First-principles data

At the HSE06 level, monoclinic Sr₃Na₂I₈ (space group #12) shows a theoretical band gap of 4.80 eV.
At the HSE06 level, Be4Zn4S5Se3 (space group P3m1) shows a theoretical band gap of 3.24 eV.